Simulation summary

Compound	Symmetry	Theory	Result
InScY4Sb6	Cm	HISS	cell volume (Z = 2) 849.4 Å³
Rb2CoMnO4	I-4	r2SCAN meta-GGA	unit-cell volume (16 atoms) 255.5 Å³
Cd(OH)F	P2₁2₁2₁	HSE06+D3	unit cell volume 181.1 Å³; number of atoms in the cell 16; volume per atom 11.32 Å³
BeB₃O₅F	Pc	r2SCAN meta-GGA	cell volume V (Z = 2) 173.2 Å³
Hf6Co3NiSi6	Cm	r2SCAN meta-GGA	cell volume V (32 atoms) 479.2 Å³
intermetallic Ag₄SnBi	F4̄3m	r2SCAN meta-GGA	unit cell volume (Z = 4) 508.6 Å³; volume per atom 21.19 Å³
Sc₆IrSb₂ (scandium iridium antimonide)	P6̄2m	r2SCAN+rVV10	volume of the unit cell 199.5 Å³; number of atoms in the cell 9
Pd₃Te₄ (palladium telluride)	R3̄m	vdW-DF-cx	cell volume (hexagonal axes) 481.7 Å³; number of atoms in the cell 21
BiSbTe₃	Cc	DFT (PBEsol)	unit cell volume (Z = 4) 643.0 Å³
intermetallic LuPdAu₂	P4/mmm	r2SCAN meta-GGA	unit cell volume (Z = 1) 73.24 Å³
Mg3MnSe4	P-4m2	r2SCAN+rVV10	unit-cell volume 205.4 Å³; number of atoms in the cell 8
Pb₂ZrRuO₆ (lead zirconium ruthenium oxide)	Pmm2	SevenNet-l3i5 (machine-learned potential)	conventional cell volume (Z = 1) 141.6 Å³; volume per atom 14.16 Å³
MgRuO₃ (magnesium ruthenium oxide)	Pnma	DFT (PBE)	unit cell volume (20 atoms) 204.3 Å³; volume per atom 10.22 Å³
La₆AlInC₂ (lanthanum aluminum indium carbide)	Fm3̄m	TPSS	conventional cell volume 1129 Å³; number of formula units Z 4
Ba2Al3Si	P-6m2	r2SCAN meta-GGA	volume of the conventional unit cell (Z = 1) 178.4 Å³; volume per atom 29.73 Å³
Al₂SeS	R3m	r2SCAN meta-GGA	cell volume V (hexagonal axes) 291.6 Å³; number of formula units Z 3
Zr₃C (zirconium carbide)	Pnma	r2SCAN meta-GGA	cell volume V 306.1 Å³; number of formula units Z 4
Ba	P63/mmc	DFT-LDA	unit cell volume (4 atoms) 213.6 Å³
Ir₂PtRuSi₄ (iridium platinum ruthenium silicide)	Pm	SevenNet-l3i5 (machine-learned potential)	conventional cell volume (8 atoms) 114.9 Å³
NaFeAs₃O₉	P6̄c2	PBE+U	cell volume 428.1 Å³; number of formula units Z 2
PbZr₅Te₃Se	P3m1	r2SCAN meta-GGA	unit cell volume (Z = 1) 234.7 Å³; volume per atom 23.47 Å³
Ti₂NbCN₂	I4/mmm	PET-MAD-S 1.6 (machine-learned potential)	unit cell volume 122.3 Å³; number of formula units Z 2
InBr₃ (indium bromide)	C2/m	optB86b-vdW	unit cell volume 499.7 Å³; number of atoms in the cell 16
SrSnHf₂O₆ (strontium tin hafnium oxide)	P4/mmm	PET-OMAD-S (machine-learned potential)	cell volume V 137.4 Å³; number of formula units Z 1
Cs₂CaF₄ (cesium calcium fluoride)	I4/mmm	r2SCAN+rVV10	unit-cell volume (14 atoms) 292.9 Å³
MgLaNi₂As₂ (magnesium lanthanum nickel arsenide)	P3̄m1	r2SCAN meta-GGA	cell volume (6 atoms) 103.9 Å³
CaHOBr	P63mc	r2SCAN meta-GGA	volume of the unit cell 138.6 Å³; number of formula units Z 2; volume per atom 17.33 Å³
intermetallic Ti₃Mo₂Ga	Cmmm	r2SCAN meta-GGA	unit cell volume 378.5 Å³; number of atoms in the cell 24
SnSi₅ (tin silicide)	I4̄m2	r2SCAN meta-GGA	unit cell volume (12 atoms) 267.1 Å³; volume per atom 22.25 Å³
NaLiTaNbO₆	C2	MACE-MPA-0 (machine-learned potential)	unit cell volume (20 atoms) 270.9 Å³
gray tin (Sn)	-	WC	unit cell volume (8 atoms) 277.6 Å³
AgSc₄AlSe₈ (silver scandium aluminum selenide)	P4̄2m	MACE-MPA-0+D3(BJ) (machine-learned potential)	unit cell volume (14 atoms) 382.3 Å³; volume per atom 27.30 Å³